Within PBEsol+DMFT, B4FeTa (11-20) (P6/mmm) (7.7-Å-thick slab) is found to have a Sommerfeld constant of 19.812 mJ/(mol K²).

NbS8V3 (Imm2) was studied in PBEsol+DMFT, where its Sommerfeld constant equals 44.81 mJ/(mol K²).

Within PBEsol+DMFT, NiPtSr6 (P312) is found to have a Sommerfeld constant of 4.528 mJ/(mol K²).

A thin (001)-oriented layer of MnSi2 (slab thickness of about 15 Å) was studied in PBEsol+DMFT, where its Sommerfeld constant equals 20.799 mJ/(mol K²).

Within PBEsol+DMFT, AlCoPdSc (110) (F-43m) (6.5-Å-thick slab) is found to have a Sommerfeld constant of 9.916 mJ/(mol K²).

NNb2 (P42/mnm) was studied in PBEsol+DMFT, where its Sommerfeld constant equals 6.255 mJ/(mol K²).

Ti3Zr (Cmmm) was studied in PBEsol+DMFT, where its Sommerfeld constant equals 20.448 mJ/(mol K²).

Within PBEsol+DMFT, Ga3Ge2RuSc3 (P-62m) is found to have a Sommerfeld constant of 6.102 mJ/(mol K²).

Ga6MoNb (P4/mmm) was studied in PBEsol+DMFT, where its Sommerfeld constant equals 17.128 mJ/(mol K²).

Within PBEsol+DMFT, NbTa4W (P4/mmm) is found to have a Sommerfeld constant of 16.434 mJ/(mol K²).

Within PBEsol+DMFT, AgAu2Ba4CuO8 (I4/mmm) (remark: doubtful: the cells may be in different spin or electronic states, so their differences needn't come from the stated change) is found to have a Sommerfeld constant of 36.74 mJ/(mol K²).

Within PBEsol+DMFT, Cr6GaGe (Pm-3) is found to have a Sommerfeld constant of 19.472 mJ/(mol K²).

AgCuO2 (P21/c) was studied in PBEsol+DMFT, where its Sommerfeld constant equals 4.028 mJ/(mol K²).

AgBiCoIn (Pmn21) was studied in PBEsol+DMFT, where its Sommerfeld constant equals 7.672 mJ/(mol K²).

FeMnTa2 (Fm-3m) was studied in PBEsol+DMFT, where its Sommerfeld constant equals 20.628 mJ/(mol K²).

Within PBEsol+DMFT, CoIrPtTi (Pmmm) is found to have a Sommerfeld constant of 8.156 mJ/(mol K²).

VWS2Te2 (P-6m2) was studied in PBEsol+DMFT, where its Sommerfeld constant equals 20.394 mJ/(mol K²).

Mn3NiP4 (Pm) was studied in PBEsol+DMFT, where its Sommerfeld constant equals 15.208 mJ/(mol K²).

Within PBEsol+DMFT, RbSe2Ti (C2/c) is found to have a Sommerfeld constant of 25.624 mJ/(mol K²).

Within PBEsol+DMFT, Al3CuPd2Zr3 (P-62m) is found to have a Sommerfeld constant of 12.717 mJ/(mol K²).

Within PBEsol+DMFT, the (0001) surface of Pd2AuSn4 (R-3m) (9.2 Å film) is found to have a Sommerfeld constant of 8.911 mJ/(mol K²).

Within PBEsol+DMFT, AuCaCoGe2 (F222) is found to have a Sommerfeld constant of 25.260 mJ/(mol K²).

TiNbCo4Ag2 (P-4m2) was studied in PBEsol+DMFT, where its Sommerfeld constant equals 26.296 mJ/(mol K²).

A sheet of VSnSe4 (C2/m) (2 layers) was studied in PBEsol+DMFT, where its Sommerfeld constant equals 22.482 mJ/(mol K²).

Within PBEsol+DMFT, CrIr3 (Pm-3m) is found to have a Sommerfeld constant of 17.860 mJ/(mol K²).

AlCr5 (P4/mmm) was studied in PBEsol+DMFT, where its Sommerfeld constant equals 33.618 mJ/(mol K²).

MgNi4Pt4 (I4/mmm) was studied in PBEsol+DMFT, where its Sommerfeld constant equals 50.580 mJ/(mol K²).

D019 InTi3 was studied in PBEsol+DMFT, where its Sommerfeld constant equals 12.004 mJ/(mol K²).

As2TiZr (11-20) (R3m) (7.3-Å-thick slab) was studied in PBEsol+DMFT, where its Sommerfeld constant equals 8.020 mJ/(mol K²).

La2Co2Ge (R-3m) was studied in PBEsol+DMFT, where its Sommerfeld constant equals 12.045 mJ/(mol K²).

Within PBEsol+DMFT, NbPtSe3Te (Cm) is found to have a Sommerfeld constant of 8.490 mJ/(mol K²).

Fe3Ru5 (P2/m) was studied in PBEsol+DMFT, where its Sommerfeld constant equals 44.232 mJ/(mol K²).